Calculated properties

Formula  Symmetry  Theory  Result
Ag2 Ca4 Ir3 Rh1  Cm, monoclinic  MACE-MPA-0 (machine-learned potential)  unit cell volume (Z = 2) 437.0 Å³
wurtzite silicon carbide  -  DFT (LDA)  cell volume (4 atoms) 40.76 Å³
RbRaF6  Pm-3  vdW-DF-cx  unit-cell volume 140.3 Å³; number of atoms in the cell 8
ScGa2AlN4  I-4  DFT-HSE06  unit cell volume 189.6 Å³; number of formula units Z 2